Calculated properties

With r2SCAN meta-GGA, we obtain for Co₂TiZr (P4/mmm) a unit cell volume of 59.60 Å³ and a number of formula units Z of 1.
Calculations on RuSi31B16P16 (C2) with r2SCAN meta-GGA yield a unit cell volume of 1947 Å³, a number of formula units Z of 2 and a volume per atom of 15.21 Å³.
With MACE-MPA-0 (machine-learned potential), we obtain for HfSi2C3 (P3m1) a unit cell volume (Z = 1) of 75.18 Å³.
With HSE06 hybrid DFT, we obtain for Sc4Cu4Al4In3Sn (Immm) a unit cell volume (Z = 2) of 579.8 Å³.
With HSE06+D3, we obtain for SiH4 (C2/c) (remark: doubtful: two programs disagree under rev-vdW-DF2) a conventional cell volume of 270.6 Å³ and a number of formula units Z of 4.
Calculations on Al₅Mo (P6₃22) with r2SCAN meta-GGA yield a unit-cell volume (Z = 2) of 181.2 Å³ and a volume per atom of 15.10 Å³.
Calculations on Bi₂O₂Te (I4/mmm) with DFT (PBEsol) yield a volume of the unit cell (Z = 2) of 198.7 Å³ and a volume per atom of 19.87 Å³.
Calculations on Rb₂SnTe₅ (I4/mcm) with r2SCAN+rVV10 yield a cell volume V of 1168 Å³ and a number of formula units Z of 4.
Calculations on rock salt SeSr with r2SCAN+D3(BJ) yield a volume of the conventional unit cell of 242.8 Å³ and a number of atoms in the cell of 8.
With DFT (PBEsol), we obtain for AlO₃Sc (I4/mcm) a unit-cell volume of 186.8 Å³ and a number of atoms in the cell of 20.
With DFT (PBEsol), we obtain for Sc2InN3 (Cmcm) a unit cell volume of 279.3 Å³ and a number of atoms in the cell of 24.
Calculations on SrSiF (R-3m) with r2SCAN meta-GGA yield a unit cell volume (hexagonal axes) of 361.8 Å³ and a number of atoms in the cell of 18.
With r2SCAN+rVV10, we obtain for BBaNaS₃ (C2/m) a cell volume of 541.4 Å³ and a number of atoms in the cell of 24.
Calculations on B1 NZr with r2SCAN meta-GGA yield a volume of the conventional unit cell (Z = 4) of 96.56 Å³ and a volume per atom of 12.07 Å³.
With DFT (PBEsol), we obtain for Ge₂SiY₂ (C2/m) a cell volume V of 202.7 Å³ and a number of atoms in the cell of 10.
With PET-OMAD-S (machine-learned potential), we obtain for CuSbTe₂ (Pnma) a conventional cell volume (Z = 4) of 451.5 Å³ and a volume per atom of 28.22 Å³.